DFT results

[PBEsol+DMFT] Sr2CaCoS6 (P21/c), on the lattice of Sr2CaIrS6: linear specific heat coefficient γ = 85.34 mJ/(mol K²)
[PBEsol+DMFT] Zr3Ti3Sn2Si (P-62m): linear specific heat coefficient γ = 12.942 mJ/(mol K²)
[PBEsol+DMFT] VFeRhPt (Pmmm), at 3 GPa: linear specific heat coefficient γ = 19.220 mJ/(mol K²)
[PBEsol+DMFT] YPd2In (Fm-3m): linear specific heat coefficient γ = 4.852 mJ/(mol K²)